Calculated properties

orthorhombic Ca3VN3(100) with a cubic HfO2(110) overlayer / r²SCAN+rVV10 / work of interfacial separation 1.27 J/m² / shortest nearest-neighbour distance across the interface 2.09 Å / interface dipole 0.552 eV
monoclinic BaBiO3(10-1) with a tetragonal NbP(101) overlayer / r²SCAN+rVV10 (remark: this method failed a lab check: work of separation) / work of interfacial separation 3.21 J/m²
t-ZrO2(100) with a trigonal SiO2(10-10) overlayer / r²SCAN+rVV10 / work of interfacial separation 2.43 J/m² / shortest nearest-neighbour distance across the interface 1.61 Å / interface dipole 2.10 eV
orthorhombic Sc2Te3(001) with an orthorhombic Ag3PS4(100) overlayer / r²SCAN+rVV10 / work of interfacial separation 0.514 J/m² / shortest nearest-neighbour distance across the interface 2.63 Å / interface dipole -0.806 eV
tetragonal Hf2Si(211) with a bcc Cs(110) overlayer / r²SCAN+rVV10 / work of interfacial separation 0.783 J/m² / shortest nearest-neighbour distance across the interface 3.62 Å / work function of the film minus that of the substrate -2.14 eV
tetragonal W2B(101) with a MAX-phase Zr2InN(0001) overlayer / r²SCAN+rVV10 / work of interfacial separation 5.17 J/m² / shortest nearest-neighbour distance across the interface 2.57 Å / work function of the film minus that of the substrate 0.22 eV
hexagonal AlN(11-20) with a monoclinic Bi2O3(010) overlayer / r²SCAN+rVV10 / work of interfacial separation 1.25 J/m² / shortest nearest-neighbour distance across the interface 1.77 Å / interface dipole -0.72 eV
orthorhombic perovskite NdGaO3(001) with a face-centered cubic Al(110) overlayer / r²SCAN+rVV10 (remark: this method failed a lab check: work of separation) / work of interfacial separation 1.87 J/m²
hexagonal Zr5Al3C(0001) with a face-centered cubic Pd(111) overlayer / r²SCAN+rVV10 / work of interfacial separation 4.77 J/m² / shortest nearest-neighbour distance across the interface 2.35 Å / work function of the film minus that of the substrate 1.09 eV
Pnnm PtO2(010) on Cmcm YBO3(100) / r²SCAN+rVV10 / work of interfacial separation 1.41 J/m² / shortest nearest-neighbour distance across the interface 2.07 Å / interface dipole 2.48 eV
P-31m Ta2N(10-10) on R-3m CaCN2(01-12) / r²SCAN+rVV10 (remark: this method failed a lab check: work of separation) / work of interfacial separation 1.65 J/m²
VN(001) with a Pt(001) overlayer / r²SCAN+rVV10 / work of separation (WoS) 2.59 J/m² / Wad (capped at 2γ_metal) 2.59 J/m² / contact angle θ 88.1 deg / interfacial distance 1.88 Å
hexagonal PtSn(10-10) with a CaF2-type NiSi2(111) overlayer / r²SCAN+rVV10 / work of interfacial separation 1.59 J/m² / shortest nearest-neighbour distance across the interface 2.42 Å / work function of the film minus that of the substrate 0.251 eV
cubic ZnTe(100) with a hexagonal YSi2(10-10) overlayer / r²SCAN+rVV10 (remark: this method failed a lab check: work of separation) / work of interfacial separation 0.49 J/m²
Pnma CaZrO3(100) on P-4m2 Ga2AsP(112) [zincblende (110)] / r²SCAN+rVV10 / work of interfacial separation 1.39 J/m² / shortest nearest-neighbour distance across the interface 1.90 Å / interface dipole -1.14 eV
cubic BaSnO3(100) with an orthorhombic CsPbBr3(010) overlayer / r²SCAN+rVV10 / work of interfacial separation 1.24 J/m² / shortest nearest-neighbour distance across the interface 2.65 Å / interface dipole 1.62 eV
rhombohedral RbLaS2(10-14) with an orthorhombic Sc2Te3(001) overlayer / r²SCAN+rVV10 / work of interfacial separation 0.46 J/m² / shortest nearest-neighbour distance across the interface 2.50 Å / interface dipole 1.47 eV
F-43m CdSe(110) on Fm-3m CaF2(110) / r²SCAN+rVV10 / work of interfacial separation 0.30 J/m² / shortest nearest-neighbour distance across the interface 2.26 Å / interface dipole 1.03 eV
Pm-3m RuAl(110) on Pnma GdAlO3(100) / r²SCAN+rVV10 (remark: this method failed a lab check: work of separation) / work of interfacial separation 1.70 J/m²
hexagonal Zr(10-11) with a cubic AuZn(110) overlayer / r²SCAN+rVV10 / work of interfacial separation 3.24 J/m² / shortest nearest-neighbour distance across the interface 2.80 Å / work function of the film minus that of the substrate 1.10 eV
I4/mcm SrS2(112) on P31c Ge3N4(10-10) / r²SCAN+rVV10 / work of interfacial separation 1.71 J/m² / shortest nearest-neighbour distance across the interface 2.30 Å / interface dipole -1.16 eV
monoclinic Ga4GeO8(001) with a monoclinic Ga2O3(100) overlayer / r²SCAN+rVV10 / work of interfacial separation 1.51 J/m² / shortest nearest-neighbour distance across the interface 1.86 Å / interface dipole -1.22 eV
orthorhombic Ir2Si(001) with a rhombohedral NiS(11-20) overlayer / r²SCAN+rVV10 / work of interfacial separation 2.79 J/m² / shortest nearest-neighbour distance across the interface 2.19 Å / work function of the film minus that of the substrate 0.39 eV
I4/mmm In(110) on P4/mmm TiAlN2(110) [rock salt (100)], fit 4 / r²SCAN+rVV10 / work of interfacial separation 0.894 J/m² / shortest nearest-neighbour distance across the interface 2.83 Å / work function of the film minus that of the substrate 1.60 eV